Computed values

Compound & Symmetry & Theory & Result \\
\hline
YAuPd$_4$ & F$\bar{4}$3m & HISS & conventional cell volume 417.1 Å³; number of atoms in the cell 24; volume per atom 17.38 Å³ \\
Ni$_{12}$Ag$_3$Sn & P4/mmm & MACE-MPA-0 (machine-learned potential) & conventional cell volume (Z = 1) 203.3 Å³ \\
Co2Pd2Ni3 & R3m & MACE-MPA-0 (machine-learned potential) & conventional cell volume (hexagonal axes, 21 atoms) 260.8 Å³ \\
MnPtCu$_{14}$ & Amm2 & DFT-r2SCAN & conventional cell volume (32 atoms) 382.7 Å³ \\
HoTi2Al4 & I4/mmm & DFT-r2SCAN & conventional cell volume (14 atoms) 255.4 Å³; volume per atom 18.24 Å³ \\
HfMoSn2S8 & C2/m & DFT-HSE06 & conventional cell volume (24 atoms) 555.1 Å³ \\
Si6Sn3Ge2C & P3 & DFT-r2SCAN & conventional cell volume (12 atoms) 259.3 Å³ \\
Y2AlN3 & R3 & PET-OMat-S (machine-learned potential) & conventional cell volume (hexagonal axes) 552.8 Å³; number of formula units Z 6 \\
BiInO3 & R3c & DFT-HSE06 & conventional cell volume (hexagonal axes) 439.3 Å³; number of formula units Z 6 \\
LiVOsSn & F-43m & DFT-PBEsol & conventional cell volume 233.1 Å³; number of formula units Z 4; volume per atom 14.57 Å³ \\
TiVO$_4$ & Cmmm & BLYP & conventional cell volume 128.4 Å³; number of atoms in the cell 12 \\
Ti$_2$P$_4$Se & P$\bar{6}$m2 & DFT-PBEsol & conventional cell volume (7 atoms) 154.8 Å³ \\
Ni$_2$AgIn & P4/mmm & SevenNet-l3i5 (machine-learned potential) & conventional cell volume 60.14 Å³; number of atoms in the cell 4; volume per atom 15.04 Å³ \\
CON$_6$ & Pnma & r2SCAN+rVV10 & conventional cell volume (Z = 4) 409.6 Å³ \\
ZnCo$_4$O$_5$ & I$\bar{4}$m2 & DFT-HSE06 & conventional cell volume (Z = 2) 237.4 Å³ \\
Fe$_2$Al & P$\bar{3}$m1 & DFT-r2SCAN & conventional cell volume (3 atoms) 36.96 Å³ \\